First-principles data

## In4Sn (R-3m), wavelength: 633, thickness: 10
r2SCAN meta-GGA results
mean absorption of a small sphere in water from 400 to 700 nm: 4.9 μm² per μm³
mean absorption of a small sphere in water from 700 to 1350 nm: 1.6 μm² per μm³
mean ε2 of the transitions between bands from 800 to 2500 nm: 52.6

## PdTe3Se2 (P-3m1), wavelength: 633, thickness: 10
r2SCAN meta-GGA results
mean absorption of a small sphere in water from 400 to 700 nm: 9.7 μm² per μm³
mean absorption of a small sphere in water from 700 to 1350 nm: 2.0 μm² per μm³
mean ε2 of the transitions between bands from 800 to 2500 nm: 85.8